Computed values

compound; space group; functional; result
hexagonal Pd3V; P63/mmc, No. 194; PET-OMat-S (machine-learned potential); volume of the unit cell (8 atoms) 117.7 Å³
trigonal Ga7Nb10; P-31m, No. 162; PET-MAD-S 1.6 (machine-learned potential); "unit cell volume 287.2 Å³; number of atoms in the cell 17; volume per atom 16.90 Å³"